Calculated properties

According to HSE06, as a correction to r2SCAN+rVV10, a (111)-oriented Ba₂AsF surface [Pbca] (remark: about 0.5 eV more on a face of like energy) has a surface ionisation energy by HSE06 of 2.54 eV and a surface electron affinity by HSE06 at the most stable face of 0.56 eV.